Simulation summary

BaMg2S3 (space group Immm) | PET-OMat-S (machine-learned potential) | unit cell volume: 282.5 Å³ | number of atoms in the cell: 12 | volume per atom: 23.54 Å³
Cr3PtAu4 (space group Cmmm) | r2SCAN (remark: not the ground state) | unit cell volume (16 atoms): 265.8 Å³
NbRhGe (space group F-43m) | MACE-MPA-0 (machine-learned potential) | unit cell volume (Z = 4): 217.9 Å³ | volume per atom: 18.16 Å³
Ni2SiAl (space group P4/mmm) | PBE | unit cell volume: 46.23 Å³ | number of formula units Z: 1
Zn6TiO8 (space group Fm-3m) | r2SCAN | unit cell volume: 619.5 Å³ | number of formula units Z: 4
Zn2Hg3STe4 (space group Cm) | r2SCAN+D3(BJ)-ATM | unit cell volume: 601.3 Å³ | number of atoms in the cell: 20
CrB-type niobium monoboride (space group Cmcm) | r2SCAN | unit cell volume: 91.34 Å³ | number of formula units Z: 4
CdZn5 (space group P-62m) | PET-MAD-S 1.6 (machine-learned potential) (remark: doubtful: it relaxed to a cell whose proportions differ from the given one's by over 8%) | unit cell volume: 93.93 Å³ | number of formula units Z: 1
Cs3Nb2I9 (space group P63/mmc) | r2SCAN+rVV10 | unit cell volume (28 atoms): 1140 Å³ | volume per atom: 40.72 Å³
Sc8Zr2ZnHg (space group I4/mmm) | r2SCAN | unit cell volume: 553.5 Å³ | number of formula units Z: 2
Rb2LiCrI6 (space group P-3m1) | SevenNet-l3i5 (machine-learned potential) | unit cell volume: 398.9 Å³ | number of atoms in the cell: 10
berthierite (FeSb2S4) (space group Pnma) | PET-OMAD-S (machine-learned potential) | unit cell volume: 532.1 Å³ | number of formula units Z: 4
cubic BaTiO3 (space group Pm-3m) | rev-vdW-DF2 | unit cell volume (Z = 1): 63.80 Å³
NbV2Rh (space group Ama2) | r2SCAN | unit cell volume (Z = 4): 234.4 Å³
LiNiB (space group Fddd) | PBE | unit cell volume: 463.2 Å³ | number of atoms in the cell: 48
Co3Ir (space group P2/c) | r2SCAN | unit cell volume: 188.8 Å³ | number of formula units Z: 4
YAlB4 (space group Cmmm) | r2SCAN | unit cell volume (24 atoms): 244.8 Å³
Ni5Cu (space group Cmmm) | r2SCAN | unit cell volume: 127.7 Å³ | number of atoms in the cell: 12 | volume per atom: 10.64 Å³
MgAu2Al (space group P63/mmc) | r2SCAN | unit cell volume: 142.5 Å³ | number of atoms in the cell: 8
BaCoPdSb2 (space group P4/nmm) | r2SCAN | unit cell volume (10 atoms): 240.8 Å³
ScPt2B (space group P6222) | r2SCAN | unit cell volume: 180.7 Å³ | number of formula units Z: 3 | volume per atom: 15.06 Å³
Cs3ClBr2 (space group Immm) | HSE12 | unit cell volume (12 atoms): 568.5 Å³ | volume per atom: 47.38 Å³
zinc-blende aluminium arsenide (space group F-43m) | PET-OMATPES (a learned potential that was trained on r2SCAN), at its own relaxed structure and not DFT's | unit cell volume (Z = 4): 182.9 Å³
Sc2PtPd (space group Fm-3m) | SG4 | unit cell volume (Z = 4): 278.4 Å³